| compound | space group | case | method | remark | net magnetization [μB/atom] |
|---|---|---|---|---|---|
| Zr2CrB2 | P4/mbm | +3% biaxial strain in the (001) plane | GGA-PBEsol | not the ground state | 0.19 |
| BaPdH3 (barium palladium hydride) | Pm-3m, no. 221 | - | r²SCAN | - | 0.00 |
| RbPSe2 | Imm2, no. 44 | - | HSE | - | 0.00 |
| Li2HfF6 | P-31m | - | rev-vdW-DF2 | - | 0.00 |
| SnGe2N4 | I-4, no. 82 | - | r²SCAN | - | 0.00 |
| Gd3Pd2P4 (gadolinium palladium phosphide) | R-3m, no. 166 | - | r²SCAN | - | 0.00 |
| cubic antiperovskite Ca3SiO | - | - | r²SCAN | - | 0.00 |
| intermetallic Ta2OsIr | I4/mmm, no. 139 | - | GGA-PBE | - | 0.00 |
| ThIrSi (thorium iridium silicide) | I4_1md, no. 109 | - | r2SCAN+rVV10 | - | 0.00 |
| Li3IrF6 (lithium iridium fluoride) | R3, no. 146 | - | r²SCAN | - | 0.00 |
| SiO2 (silica) | P-4m2, no. 115 | - | r²SCAN | - | 0.00 |
| K3Ag3As2 (potassium silver arsenide) | R-3m, no. 166 | - | r2SCAN+rVV10 | - | 0.00 |